First-principles data

formula & space group & method & result \\
\hline
Ba2Mg4In3Ga & P-4m2 & r²SCAN & 5d-projected local density of states at the Fermi level per eV per barium atom 0.75; 5s-projected local density of states at the Fermi level per eV per indium atom 0.036; 5p-projected local density of states at the Fermi level per eV per indium atom 0.95; 4s-projected local density of states at the Fermi level per eV per gallium atom 0.062; 4p-projected local density of states at the Fermi level per eV per gallium atom 0.69 \\
Sc5VN6 & C2/m & r²SCAN & 3d-projected local density of states at the Fermi level per eV per scandium atom 0.072; 3d-projected local density of states at the Fermi level per eV per vanadium atom 1.37; 2p-projected local density of states at the Fermi level per eV per nitrogen atom 0.085 \\
Ba2Al7Si & P-4m2 & r²SCAN & 5d-projected local density of states at the Fermi level per eV per barium atom 0.20; 3p-projected local density of states at the Fermi level per eV per aluminum atom 0.16; 3p-projected local density of states at the Fermi level per eV per silicon atom 0.20 \\
Sc3ZnAl3Ge2 & P-62m & r²SCAN & 3d-projected local density of states at the Fermi level per eV per scandium atom 0.91; 3d-projected local density of states at the Fermi level per eV per zinc atom 0.022; 3p-projected local density of states at the Fermi level per eV per aluminum atom 0.21; 4s-projected local density of states at the Fermi level per eV per germanium atom 0.010; 4p-projected local density of states at the Fermi level per eV per germanium atom 0.21 \\
Ag2InAl & C2/m & r²SCAN & 4d-projected local density of states at the Fermi level per eV per silver atom 0.056; 5s-projected local density of states at the Fermi level per eV per indium atom 0.11; 5p-projected local density of states at the Fermi level per eV per indium atom 0.35; 3p-projected local density of states at the Fermi level per eV per aluminum atom 0.33 \\
Na3RhPu3S8 & R-3m & r²SCAN & 4d-projected local density of states at the Fermi level per eV per rhodium atom 0.022; 6d-projected local density of states at the Fermi level per eV per plutonium atom 0.028; 5f-projected local density of states at the Fermi level per eV per plutonium atom 2.38; 3p-projected local density of states at the Fermi level per eV per sulfur atom 0.025 \\
Sr3Pd3Ga8 & C2/m & r²SCAN & 4d-projected local density of states at the Fermi level per eV per strontium atom 0.29; 4d-projected local density of states at the Fermi level per eV per palladium atom 0.17; 4s-projected local density of states at the Fermi level per eV per gallium atom 0.048; 4p-projected local density of states at the Fermi level per eV per gallium atom 0.29 \\
Sc6PdAg5 & Cmmm & r²SCAN & 3d-projected local density of states at the Fermi level per eV per scandium atom 0.87; 4d-projected local density of states at the Fermi level per eV per palladium atom 0.16; 4d-projected local density of states at the Fermi level per eV per silver atom 0.067 \\
Zr2FeCo3 & P63/mmc & r²SCAN & 4d-projected local density of states at the Fermi level per eV per zirconium atom 0.64; 3d-projected local density of states at the Fermi level per eV per iron atom 0.34; 3d-projected local density of states at the Fermi level per eV per cobalt atom 0.73 \\
La2NiZnC & P4/mmm & r²SCAN & 5d-projected local density of states at the Fermi level per eV per lanthanum atom 0.93; 4f-projected local density of states at the Fermi level per eV per lanthanum atom 0.12; 3d-projected local density of states at the Fermi level per eV per nickel atom 0.66; 3d-projected local density of states at the Fermi level per eV per zinc atom 0.012; 2p-projected local density of states at the Fermi level per eV per carbon atom 0.34 \\
Cu2ZnSbS4 & I-42m & r²SCAN & 3d-projected local density of states at the Fermi level per eV per copper atom 0.30; 3d-projected local density of states at the Fermi level per eV per zinc atom 0.016; 5s-projected local density of states at the Fermi level per eV per antimony atom 0.47; 5p-projected local density of states at the Fermi level per eV per antimony atom 0.048; 3p-projected local density of states at the Fermi level per eV per sulfur atom 0.50 \\
Ba4MgIn3 & P4/mmm & r²SCAN & 5d-projected local density of states at the Fermi level per eV per barium atom 0.42; 5s-projected local density of states at the Fermi level per eV per indium atom 0.033; 5p-projected local density of states at the Fermi level per eV per indium atom 0.84 \\